With HSE06, we obtain for TaFeAs (P-62m) (remark: doubtful: it relaxed to a cell whose proportions differ from the given one's by over 8%) a polycrystalline transverse sound velocity of 2.122 km/s and a ΘD (elastic) of 290.9 K. With PBEsol, we obtain for MgZn3CdTe5 (P1) a polycrystalline transverse sound velocity of 1.856 km/s, a ΘD (elastic) of 198.9 K and a harmonic mean of the directional hole effective masses of 0.216 m_0. With PBEsol, we obtain for InGa2AsP2 (I-4m2) a polycrystalline transverse sound velocity of 2.947 km/s and a ΘD (elastic) of 344.7 K. With PBEsol, we obtain for CaIn2S4 (Cccm) a polycrystalline transverse sound velocity of 2.282 km/s and a ΘD (elastic) of 264.3 K. With r2SCAN, we obtain for Co2Cu2Al (I4/mmm) (remark: doubtful: it relaxed to a cell whose proportions differ from the given one's by over 8%) a polycrystalline transverse sound velocity of 2.815 km/s and a ΘD (elastic) of 413.6 K. With PBEsol, we obtain for AlGaSb2O8 (P2) a polycrystalline transverse sound velocity of 4.111 km/s and a ΘD (elastic) of 625.4 K. With PET-MAD-S 1.6+D3(BJ) (machine-learned potential), we obtain for Ba4Zn2As3P (Cm) a polycrystalline transverse sound velocity of 1.952 km/s and a ΘD (elastic) of 210.7 K. With PET-MAD-S 1.6+D3(BJ) (machine-learned potential), we obtain for AuCuGa2Te3Se (Cm) a polycrystalline transverse sound velocity of 1.764 km/s and a ΘD (elastic) of 197.1 K. Calculations on BeZnS2 (Pmn2_1) with PBEsol yield a polycrystalline transverse sound velocity of 3.678 km/s and a ΘD (elastic) of 478.1 K. Calculations on TaCoGe (P-43m) with MACE-MPA-0 (machine-learned potential) yield a polycrystalline transverse sound velocity of 2.246 km/s and a ΘD (elastic) of 297.2 K. With PBEsol, we obtain for In2Ga2P3As (Cmm2) a polycrystalline transverse sound velocity of 2.837 km/s and a ΘD (elastic) of 329.2 K. With r2SCAN, we obtain for Co4Pd5In (P4/mmm) a polycrystalline transverse sound velocity of 2.433 km/s and a ΘD (elastic) of 335.9 K. With HSE06, we obtain for LuGe (Cmcm) a polycrystalline transverse sound velocity of 2.467 km/s and a ΘD (elastic) of 293.4 K. Calculations on TiNb3Al8 (Cm) with MACE-MPA-0 (machine-learned potential) yield a polycrystalline transverse sound velocity of 4.039 km/s and a ΘD (elastic) of 531.1 K. Calculations on Al5Ga3P4As4 (Cm) with PBEsol yield a polycrystalline transverse sound velocity of 3.362 km/s and a ΘD (elastic) of 397.0 K. With r2SCAN, we obtain for BeSnPAs (Cc) a polycrystalline transverse sound velocity of 3.317 km/s and a ΘD (elastic) of 395.9 K. With MACE-MPA-0 (machine-learned potential), we obtain for AgCdSbS4 (C2) (ordered, space group C2) (remark: doubtful: it relaxed to a cell whose proportions differ from the given one's by over 8%) a polycrystalline transverse sound velocity of 1.238 km/s and a ΘD (elastic) of 137.7 K.